When alpha-BeCl2 in Ibam is calculated with diffusion Monte Carlo on cohesion (with LDA's fixed nodes), the cohesive energy by diffusion Monte Carlo is 3.71 eV per atom. Experimentally, BeCl2 (phase not stated) has a cohesive energy of 1058.1 kJ/mol (298 K, enthalpy of atomisation at 298.15 K).
When CaNaP in F-43m, #216 is calculated with diffusion Monte Carlo on cohesion (with LDA's fixed nodes), the cohesive energy by diffusion Monte Carlo is 3.04 eV per atom.
We ran diffusion Monte Carlo on cohesion (with LDA's fixed nodes) on CaSb2F8 in C2, #5 and found that its cohesive energy by diffusion Monte Carlo is 4.19 eV per atom.